DFT results

Within r2SCAN, BaGe6 (space group Cmcm) is found to have a R at λ = 450 nm of 58 %, a R at λ = 550 nm of 54 %, a R at λ = 633 nm of 53 % and a R at λ = 650 nm of 53 %. rhombohedral Al8NbZr3 (space group R3m, rhombohedral) was studied in r2SCAN, where its R at λ = 450 nm equals 53 %, its R at λ = 550 nm equals 53 %, its R at λ = 633 nm equals 57 % and its R at λ = 650 nm equals 57 %. Within r2SCAN, TbPtP (space group P-6m2) is found to have a R at λ = 450 nm of 35 %, a R at λ = 550 nm of 41 %, a R at λ = 633 nm of 46 % and a R at λ = 650 nm of 47 %. Within r2SCAN, tetragonal SnRh2Sc (space group P4/mmm, tetragonal) is found to have a R at λ = 450 nm of 47 %, a R at λ = 550 nm of 48 %, a R at λ = 633 nm of 48 % and a R at λ = 650 nm of 49 %. tetragonal GaZn3Sr2Ge4 (space group P-4m2, tetragonal) was studied in r2SCAN, where its R at λ = 450 nm equals 54 %, its R at λ = 550 nm equals 53 %, its R at λ = 633 nm equals 55 % and its R at λ = 650 nm equals 54 %. Within r2SCAN, La12Ni6Bi (space group Im-3) is found to have a R at λ = 450 nm of 50 %, a R at λ = 550 nm of 52 %, a R at λ = 633 nm of 54 % and a R at λ = 650 nm of 54 %. Within r2SCAN, orthorhombic In4RhCa (space group Cmcm, orthorhombic) is found to have a R at λ = 450 nm of 58 %, a R at λ = 550 nm of 62 %, a R at λ = 633 nm of 67 % and a R at λ = 650 nm of 67 %. Within r2SCAN, CuAl2-type In2Ag is found to have a R at λ = 450 nm of 80 %, a R at λ = 550 nm of 84 %, a R at λ = 633 nm of 84 % and a R at λ = 650 nm of 83 %. tetragonal SnPt3La (space group I4mm, tetragonal) was studied in r2SCAN, where its R at λ = 450 nm equals 48 %, its R at λ = 550 nm equals 53 %, its R at λ = 633 nm equals 55 % and its R at λ = 650 nm equals 54 %. orthorhombic Pd2RhFe3 (space group Cmmm, orthorhombic) was studied in r2SCAN, where its R at λ = 450 nm equals 60 %, its R at λ = 550 nm equals 60 %, its R at λ = 633 nm equals 60 % and its R at λ = 650 nm equals 60 %. Co2HfGa (space group Fm-3m) was studied in r2SCAN, where its R at λ = 450 nm equals 48 %, its R at λ = 550 nm equals 44 %, its R at λ = 633 nm equals 46 % and its R at λ = 650 nm equals 47 %. Within r2SCAN, Cu6Zn2Al (space group C2/m) is found to have a R at λ = 450 nm of 56 %, a R at λ = 550 nm of 58 %, a R at λ = 633 nm of 81 % and a R at λ = 650 nm of 83 %. Within r2SCAN, orthorhombic Ga4AgPdSc2 (space group Amm2, orthorhombic) is found to have a R at λ = 450 nm of 51 %, a R at λ = 550 nm of 54 %, a R at λ = 633 nm of 56 % and a R at λ = 650 nm of 56 %. Within r2SCAN, orthorhombic RhNi2Mg6 (space group Immm, orthorhombic) is found to have a R at λ = 450 nm of 51 %, a R at λ = 550 nm of 60 %, a R at λ = 633 nm of 64 % and a R at λ = 650 nm of 65 %. Within r2SCAN, tetragonal ZnAgSr2 (space group P4/mmm, tetragonal) is found to have a R at λ = 450 nm of 48 %, a R at λ = 550 nm of 43 %, a R at λ = 633 nm of 58 % and a R at λ = 650 nm of 60 %. Within r2SCAN, tetragonal Pt2Zr3Hf (space group P4mm, tetragonal) is found to have a R at λ = 450 nm of 57 %, a R at λ = 550 nm of 59 %, a R at λ = 633 nm of 63 % and a R at λ = 650 nm of 62 %. orthorhombic Rh8La2As (space group Amm2, orthorhombic) was studied in r2SCAN, where its R at λ = 450 nm equals 57 %, its R at λ = 550 nm equals 60 %, its R at λ = 633 nm equals 65 % and its R at λ = 650 nm equals 66 %. cubic AlMg22La6 (space group Fm-3m, cubic) was studied in r2SCAN, where its R at λ = 450 nm equals 60 %, its R at λ = 550 nm equals 69 %, its R at λ = 633 nm equals 73 % and its R at λ = 650 nm equals 73 %. Within r2SCAN, La2Rh4PtSn3 (space group P-4m2) is found to have a R at λ = 450 nm of 47 %, a R at λ = 550 nm of 51 %, a R at λ = 633 nm of 55 % and a R at λ = 650 nm of 56 %. trigonal Sc3Sb2S (space group P-3m1, trigonal) was studied in r2SCAN, where its R at λ = 450 nm equals 39 %, its R at λ = 550 nm equals 42 %, its R at λ = 633 nm equals 44 % and its R at λ = 650 nm equals 45 %. tetragonal CuPd6Ni (space group P4/mmm, tetragonal) was studied in r2SCAN, where its R at λ = 450 nm equals 64 %, its R at λ = 550 nm equals 69 %, its R at λ = 633 nm equals 72 % and its R at λ = 650 nm equals 73 %. Within r2SCAN, cubic InAu2Dy (space group Fm-3m, cubic) is found to have a R at λ = 450 nm of 52 %, a R at λ = 550 nm of 76 %, a R at λ = 633 nm of 80 % and a R at λ = 650 nm of 81 %. Within r2SCAN, orthorhombic PtIrRhV (space group Pmmm, orthorhombic) is found to have a R at λ = 450 nm of 71 %, a R at λ = 550 nm of 70 %, a R at λ = 633 nm of 68 % and a R at λ = 650 nm of 68 %. Within r2SCAN, tetragonal InNi6Zr (space group P4/mmm, tetragonal) is found to have a R at λ = 450 nm of 51 %, a R at λ = 550 nm of 61 %, a R at λ = 633 nm of 70 % and a R at λ = 650 nm of 70 %.